First-principles data

Ga7AlNb8O32 (space group Cm, No. 8) by r2SCANh → formation energy from the elements -2.7 eV/atom